Computed values

triclinic Ag2PdGaF6 (space group P-1) | DFT (r2SCAN) | ΔE_hull 59 meV atom⁻¹ | cohesive energy 3.61 eV per atom | crystal density 6.36 g/cc
LiC (101)/AlInP2 (100) [zincblende (110)] junction | r2SCAN+rVV10 with HSE06 band edges | band offset VBM(film) − VBM(substrate) -2.56 eV | band offset CBM(film) − CBM(substrate) -0.0998 eV